Simulation summary

r²SCAN predicts that a substitutionally disordered alloy of Fe<sub>x</sub>Nb<sub>1−x</sub>B (x = 0.233) (space group Cmcm) has an average sphere-integrated spin moment magnitude per Fe atom of 2.62 μ_B.
r²SCAN predicts that a random alloy of Cu2Zn0.5Co0.5GeS4 (space group I-42m) has an average sphere-integrated spin moment magnitude per Co atom of 2.25 μ_B.
r²SCAN predicts that a substitutionally disordered alloy of Sc(Ru<sub>1−x</sub>Mn<sub>x</sub>)<sub>2</sub> (x = 0.75) (space group P6<sub>3</sub>/mmc) has an average sphere-integrated spin moment magnitude per Sc atom of 0.09 μ_B and an average sphere-integrated spin moment magnitude per Mn atom of 3.33 μ_B.